Simulation summary

HfCr2N3 [I4/mmm] was studied in MACE-MPA-0 (machine-learned potential), where its unit cell volume (12 atoms) equals 121.8 Å³.
LaIn3 [Pm-3m] was studied in PET-OMAD-S (machine-learned potential), where its unit cell volume equals 103.9 Å³, its number of atoms in the cell equals 4 and its volume per atom equals 25.98 Å³.
Within DFT-PBE, Mg2CdO3 [Immm] is found to have a unit cell volume (Z = 2) of 133.1 Å³.
TaGaF6 [Fm-3m] was studied in MS-PBEl, where its unit cell volume (32 atoms) equals 774.0 Å³.
SnSSe [P3m1] was studied in rVV10, where its unit cell volume equals 227.4 Å³ and its number of formula units Z equals 3.
Within DFT-r2SCAN, PtAuIn [Imma] is found to have a unit cell volume of 252.1 Å³, a number of formula units Z of 4 and a volume per atom of 21.01 Å³.
RbKLu2P2O [I4mm] was studied in DFT-HSE06, where its unit cell volume equals 350.6 Å³, its number of formula units Z equals 2 and its volume per atom equals 25.04 Å³.
VO2F [Cc] was studied in r²SCAN+rVV10, where its unit cell volume equals 185.1 Å³, its number of atoms in the cell equals 16 and its volume per atom equals 11.57 Å³.
Within DFT-PBEsol, WNbCu3Al3 [P4mm] is found to have a unit cell volume (Z = 1) of 112.8 Å³.
Al3Ga3PAs5 [R3] was studied in DFT-r2SCAN, where its unit cell volume (hexagonal axes) equals 806.0 Å³ and its number of formula units Z equals 3.
NiB [Pnma] was studied in DFT-PBEsol, where its unit cell volume equals 62.92 Å³ and its number of atoms in the cell equals 8.
Within DFT-r2SCAN, MnRuRhGe [F-43m] is found to have a unit cell volume (Z = 4) of 216.8 Å³.
GaAl5N3As3 [P3m1] was studied in PET-OMAD-S (machine-learned potential), where its unit cell volume (12 atoms) equals 191.7 Å³ and its volume per atom equals 15.98 Å³.
Within optB88-vdW, Rh2PtCuAl4 [R-3m] is found to have a unit cell volume (hexagonal axes) of 335.0 Å³ and a number of atoms in the cell of 24.
Within HISS, NbPt4 [I4/m] is found to have a unit cell volume (Z = 2) of 153.2 Å³.
joséite-A (Bi4TeS2) was studied in rev-vdW-DF2, where its unit cell volume (hexagonal axes) equals 638.0 Å³ and its number of atoms in the cell equals 21.
Si2B11P [Cm] was studied in DFT-r2SCAN, where its unit cell volume (28 atoms) equals 269.4 Å³ and its volume per atom equals 9.620 Å³.
LaCeLuPN5 [Fmmm] was studied in DFT-r2SCAN, where its unit cell volume (72 atoms) equals 916.6 Å³ and its volume per atom equals 12.73 Å³.
Cr2C [I4/mcm] was studied in SevenNet-l3i5 (machine-learned potential), where its unit cell volume equals 108.1 Å³ and its number of formula units Z equals 4.
AuAg2Pd3 [Amm2] was studied in WC, where its unit cell volume (12 atoms) equals 189.3 Å³ and its volume per atom equals 15.78 Å³.
Within DFT-PBE, Ni3S8 [R-3] is found to have a unit cell volume (hexagonal axes) of 531.3 Å³ and a number of atoms in the cell of 33.
Within r²SCAN+rVV10, PdTa2O7 [P21212] is found to have a unit cell volume (Z = 8) of 911.2 Å³.
orthorhombic GdFeO3 was studied in PBE+D3, where its unit cell volume equals 229.2 Å³, its number of formula units Z equals 4 and its volume per atom equals 11.46 Å³.
Within DFT-HSE06, CsTa(BO3)2 [R-3m] is found to have a unit cell volume (hexagonal axes, 30 atoms) of 438.3 Å³ and a volume per atom of 14.61 Å³.
Within DFT-r2SCAN, AgAsSe [Pnma] is found to have a unit cell volume (Z = 4) of 307.3 Å³.
Within DFT-PBE, Pb2HfSnO6 [P4/mmm] is found to have a unit cell volume (10 atoms) of 144.0 Å³ and a volume per atom of 14.40 Å³.
CuHgTe2 [I-42d] was studied in r²SCAN+rVV10, where its unit cell volume equals 463.7 Å³ and its number of formula units Z equals 4.
LaMgSi2 [I41/amd] was studied in DFT-PBE, where its unit cell volume equals 692.2 Å³ and its number of formula units Z equals 8.
Rh4Pt8In [C2/m] was studied in DFT-r2SCAN, where its unit cell volume equals 394.9 Å³ and its number of atoms in the cell equals 26.
Cd2Mg7ZnTe10 [Pm] was studied in SevenNet-l3i5 (machine-learned potential), where its unit cell volume (20 atoms) equals 689.2 Å³.
Ni2GaAl [P4/mmm] was studied in DFT-PBE, where its unit cell volume (4 atoms) equals 49.04 Å³.
NaZr4Cu2Si4P2Se2Cl [I4/mmm] was studied in r²SCAN+rVV10, where its unit cell volume (32 atoms) equals 565.8 Å³.